DFT results

IrCuO₄ (Cmmm, no. 65) by r2SCAN+DMFT at 600 K, paramagnetic, with an assumed rate for phonons (remark: with mostly assumed scattering) -> electrical resistivity at 600 K from dynamical mean-field theory 213 micro-ohm cm, Seebeck coefficient S at T = 600 K from dynamical mean-field theory 24.1 uV/K
SrMg5Zn3 (Cmcm) by DFT (r2SCAN) -> mean Sr Bader volume 23.7 Å³, mean Mg Bader volume 9.5 Å³, mean Zn Bader volume 46.3 Å³
Ga₃Rh₄Cr (R3̄m, no. 166) by r2SCAN with spin–orbit coupling -> magnetocrystalline anisotropy coefficient 0.093 MJ/m³, E_MAE 0.063 meV per magnetic atom
Ir3Te4S2 (C2/m) by DFT (r2SCAN) -> second-order elastic constant C46 7.2 GPa
P-1 CaGe2O5(010) on Cmce P(010) by r2SCAN+rVV10 -> ideal work of separation 0.288 J/m^2, shortest nearest-neighbour distance across the interface 2.59 Å, interface dipole -0.0612 eV
Ag2InAlTe4 (I-4), Ni on In's site by r2SCAN+rVV10 with HSE06 band edges -> number of singly occupied orbitals in the 0 charge state 3, number of singly occupied orbitals in the -1 charge state 2
Nb₃Si (I4̄, no. 82) by DFT (r2SCAN) -> mean Nb Bader volume 16.6 Å³, mean Si Bader volume 18.5 Å³
FeInF6 (R-3), at 300 K by r2SCAN+U -> lattice thermal conductivity κL 5.2 W/m-K, phonon thermal conductivity of the isotopically pure crystal 5.2 W/m-K, lattice thermal conductivity of a polycrystal with 100 nm grains 4.0 W/m-K, phonon thermal diffusivity Dph 2.0 mm²/s, volumetric heat capacity at constant volume 2.56 MJ/(m³ K), heat-capacity-weighted anharmonic linewidth (% of frequency) 3.3